{"compound": "zinc-blende BeS", "space_group": "F-43m", "method": "r2SCAN meta-GGA", "aa component of the lattice thermal conductivity tensor at 300 K (BTE with r2SCAN force constants) [W m-1 K-1]": 149.78, "r2SCAN lattice thermal conductivity κL in the b direction at 300 K from the phonon Boltzmann equation [W m-1 K-1]": 149.78, "phonon thermal conductivity along the c axis at 300 K from r2SCAN Boltzmann transport calculations [W m-1 K-1]": 149.78, "phonon mean free path at 50% cumulative lattice thermal conductivity at 300 K (BTE, r2SCAN) [nm]": 153.5, "isotropic average of the lattice thermal conductivity tensor at 300 K without isotopic disorder (phonon Boltzmann equation, r2SCAN meta-GGA) [W m-1 K-1]": 162.37, "4ph scattering rate Γ_4ph normalised by the total rate for heat-carrying modes at 300 K (BTE with r2SCAN force constants) [%]": 5.2}
{"compound": "Li₂ZnH₄", "space_group": "Pnma, orthorhombic", "method": "r2SCAN meta-GGA", "avg. Bader charge (Li) [e]": 0.89, "avg. Bader charge (Zn) [e]": 0.67, "avg. Bader charge (H) [e]": -0.61}